Calculated properties

SnGeTe2 (Pnma), (001) surface, ending in Ge over Te by r²SCAN+rVV10 -> cleavage energy 15.3 meV/Å², isotropic part of the surface stress tensor (positive for tension) 0.1 N/m
(0001)-oriented Ba3Bi2S4Te2 surface (R-3m), terminated by Te over Bi by r²SCAN+rVV10 -> cleavage energy 18.2 meV/Å², isotropic part of the surface stress tensor (positive for tension) 0.2 N/m